DFT results

| crystal | space group | system | functional | result |
|---|---|---|---|---|
| VFe₂Al | #225 | +0.5% biaxial strain in the (001) plane | DFT (PBEsol) | calculated band gap Eg 0.00 eV |
| TiTa₃Co₈ | #115 | Sc substituting for Ta (next to 12 Co and 4 Ta), 1 in 6 | DFT (PBEsol) | substitutional energy -0.10 eV |